DFT results

r2SCAN+rVV10 run on cesium iodide (CsI₂) [C2/m] finished: E_hull = 51 meV/atom, cohesive energy Ec = 2.41 eV atom⁻¹, mass density = 3.89 g cm⁻³, formation energy with SOC = -1.175 eV atom⁻¹
r2SCAN+rVV10 run on K3Tl2AgCl6 [C2/m] finished: E_hull = 47 meV/atom, cohesive energy Ec = 3.16 eV atom⁻¹, mass density = 4.02 g cm⁻³, formation energy with SOC = -1.588 eV atom⁻¹
r2SCAN+rVV10 run on rubidium thallium bromide (Rb₃TlBr₄) [I4/mmm] finished: E_hull = 11 meV/atom, cohesive energy Ec = 3.06 eV atom⁻¹, mass density = 4.16 g cm⁻³, formation energy with SOC = -1.692 eV atom⁻¹
r2SCAN+rVV10 run on potassium thallium plutonium chloride (KTlPu₂Cl₈) [P2/m] finished: E_hull = 50 meV/atom, cohesive energy Ec = 4.01 eV atom⁻¹, mass density = 5.03 g cm⁻³
DFT-r2SCAN run on silver scandium zirconium sulfide (Ag₃Sc₃ZrS₈) [R-3m] finished: E_hull = 42 meV/atom, cohesive energy Ec = 4.81 eV atom⁻¹, mass density = 4.33 g cm⁻³
DFT-r2SCAN run on WO3 [P212121] finished: E_hull = 0.0 meV/atom, cohesive energy Ec = 6.44 eV atom⁻¹, mass density = 7.24 g cm⁻³, formation energy with SOC = -2.298 eV atom⁻¹; vs measured: WO3 (P21/c): cohesive energy 2439.8 kJ/mol, or 6.3217 eV per atom (atomisation enthalpy at 298 K), density 7.16 g/cm³ (crystalline, approximate); WO3 (yellow, P21/c): formation enthalpy -200.8 kcal/mol (298 K)
DFT-r2SCAN run on AlPO4 [C2/c] finished: E_hull = 23 meV/atom, cohesive energy Ec = 5.89 eV atom⁻¹, mass density = 1.48 g cm⁻³; vs measured: AlPO4 (berlinite, P3121): density 2.618 g/cm³ (calculated from X-ray cell)
DFT-r2SCAN run on silver zinc fluoride (Ag₂Zn₃F₈) [C2/m] finished: E_hull = 57 meV/atom, cohesive energy Ec = 3.42 eV atom⁻¹, mass density = 5.20 g cm⁻³